{"compound": "hexagonal MoN(10-10)/cubic Si(110) interface", "method": "r2SCAN+rVV10", "minimum distance across the interface d_min [Å]": 1.78, "interfacial dipole shift [eV]": 0.12}
{"compound": "chalcopyrite MgGeP2(001)/cation-ordered rock-salt Li3NbO4(100) interface", "method": "r2SCAN+rVV10", "minimum distance across the interface d_min [Å]": 1.73}
{"compound": "cubic Fe(100)/cubic VN(100) interface", "method": "r2SCAN+rVV10", "minimum distance across the interface d_min [Å]": 1.90, "contact potential difference Φ(Fe) − Φ(VN) [eV]": 0.04}
{"compound": "hexagonal AuSn(10-11)/tetragonal Cu2CdSiTe4(001) interface", "method": "r2SCAN+rVV10", "minimum distance across the interface d_min [Å]": 2.62}
{"compound": "fcc Pt(100)/cubic Hg3S2Cl2(100) interface", "method": "r2SCAN+rVV10", "minimum distance across the interface d_min [Å]": 2.26, "interfacial dipole shift [eV]": 1.11}
{"compound": "P63/mmc Ta2GaC(0001) on P-3m1 Li2CeP2(0001)", "method": "r2SCAN+rVV10", "minimum distance across the interface d_min [Å]": 2.49, "interfacial dipole shift [eV]": 2.23}
{"compound": "hexagonal NiSb(0001)/fcc Au(111) interface, lattice match 2", "method": "r2SCAN+rVV10", "minimum distance across the interface d_min [Å]": 2.42, "contact potential difference Φ(NiSb) − Φ(Au) [eV]": -0.748}
{"compound": "I4/mmm Ca4P2O(001) on Fd-3m Si(100), fit 3", "method": "r2SCAN+rVV10", "minimum distance across the interface d_min [Å]": 2.37, "interfacial dipole shift [eV]": -2.18}
{"compound": "cubic LiZn(111)/cubic Rb2SnCl6(111) interface", "method": "r2SCAN+rVV10", "minimum distance across the interface d_min [Å]": 2.52, "interfacial dipole shift [eV]": -0.60}
{"compound": "oP10-CrB4(101)/cubic ZnS(110) interface, lattice match 2", "method": "r2SCAN+rVV10", "minimum distance across the interface d_min [Å]": 1.91, "interfacial dipole shift [eV]": 0.744}
{"compound": "hexagonal Ti5Si3(10-11)/rhombohedral Ag3AsSe3(11-20) interface", "method": "r2SCAN+rVV10", "minimum distance across the interface d_min [Å]": 2.41, "interfacial dipole shift [eV]": -1.37}
{"compound": "P63/mmc Ti2AlN(0001) on P4/nmm SnO(001)", "method": "r2SCAN+rVV10", "minimum distance across the interface d_min [Å]": 2.72, "interfacial dipole shift [eV]": 0.883}
{"compound": "cubic SrMg(110)/hexagonal MoS2(0001) interface", "method": "r2SCAN+rVV10", "minimum distance across the interface d_min [Å]": 2.72, "interfacial dipole shift [eV]": -1.85}
{"compound": "orthorhombic Na3AgO2(001)/orthorhombic Bi2SiO5(100) interface", "method": "r2SCAN+rVV10", "minimum distance across the interface d_min [Å]": 2.10}
{"compound": "hexagonal BaAg5(0001)/hexagonal CdS(11-20) interface", "method": "r2SCAN+rVV10", "minimum distance across the interface d_min [Å]": 2.64, "interfacial dipole shift [eV]": -2.27}
{"compound": "P4/mmm TiAl(101) on P-3m1 Ba5Nb4O15(0001)", "method": "r2SCAN+rVV10", "minimum distance across the interface d_min [Å]": 1.89, "interfacial dipole shift [eV]": 2.09}
{"compound": "orthorhombic NiSi(001)/orthorhombic Bi2GeO5(110) interface", "method": "r2SCAN+rVV10", "minimum distance across the interface d_min [Å]": 1.66, "interfacial dipole shift [eV]": 1.45}
{"compound": "bcc Nb(110)/cubic La2O3(110) interface", "method": "r2SCAN+rVV10", "minimum distance across the interface d_min [Å]": 2.01, "interfacial dipole shift [eV]": 3.51}
{"compound": "orthorhombic Ag3Sn(001)/rhombohedral RbHoSe2(10-14) interface", "method": "r2SCAN+rVV10", "minimum distance across the interface d_min [Å]": 2.72, "interfacial dipole shift [eV]": 1.20}
{"compound": "bcc W(100)/wolframite InNbO4(010) interface", "method": "r2SCAN+rVV10", "minimum distance across the interface d_min [Å]": 2.05, "interfacial dipole shift [eV]": 0.610}
{"compound": "fcc Pd(111)/cubic BeSe(111)A interface", "method": "r2SCAN+rVV10", "minimum distance across the interface d_min [Å]": 2.29, "interfacial dipole shift [eV]": 1.03}
{"compound": "Im-3m Nb(110) on F-43m TiCoSb(110)", "method": "r2SCAN+rVV10", "minimum distance across the interface d_min [Å]": 2.56, "interfacial dipole shift [eV]": 0.64}
{"compound": "I4/mmm VNi3(001) on F-43m BN(110)", "method": "r2SCAN+rVV10", "minimum distance across the interface d_min [Å]": 1.90, "interfacial dipole shift [eV]": -0.320}
{"compound": "P3221 SiO2(10-10) on I41/amd SrCu2O2(100)", "method": "r2SCAN+rVV10", "minimum distance across the interface d_min [Å]": 1.65}